Within r²SCAN+U, CaYMn₂O₆ (space group Pmn2₁) is found to have a plasma frequency of 2.60 eV, a rms Fermi velocity of 4.33 ×10⁵ m/s, a resistivity times mean free path of 33.9 ×10⁻¹⁶ Ω m², a lowest plasma frequency of 2.23 eV, a highest plasma frequency of 2.80 eV and a resistivity times mean free path along best axis of 29.5 ×10⁻¹⁶ Ω m².